SrHfSiO$_5$ in C2/c, monoclinic, p-type carriers by r2SCAN+SOC → highest power factor over relaxation time (300 K) 30 ×10¹⁰ W/(m K² s), highest power factor over relaxation time (600 K) 37 ×10¹⁰ W/(m K² s), highest power factor over relaxation time (900 K) 38 ×10¹⁰ W/(m K² s)
yttrium molybdenum nitride YMoN$_3$ in C2/c, monoclinic, n-type conduction by r2SCAN+SOC → highest power factor over relaxation time (300 K) 14 ×10¹⁰ W/(m K² s), highest power factor over relaxation time (600 K) 24 ×10¹⁰ W/(m K² s), highest power factor over relaxation time (900 K) 28 ×10¹⁰ W/(m K² s)
In2TeSe2 in I41md, holes by HSE06+SOC → highest power factor over relaxation time (300 K) 3.7 ×10¹⁰ W/(m K² s), highest power factor over relaxation time (600 K) 8.4 ×10¹⁰ W/(m K² s), highest power factor over relaxation time (900 K) 12 ×10¹⁰ W/(m K² s)
Rb$_2$Mg(H$_2$P$_2$O$_7$)$_2$·2H$_2$O in P-1, triclinic, p-type carriers by HSE06+SOC (remark: The holes are so heavy that they may hop rather than move in bands, which the calculation assumes) → highest power factor over relaxation time (300 K) 2.1 ×10¹⁰ W/(m K² s), highest power factor over relaxation time (600 K) 1.9 ×10¹⁰ W/(m K² s), highest power factor over relaxation time (900 K) 1.9 ×10¹⁰ W/(m K² s)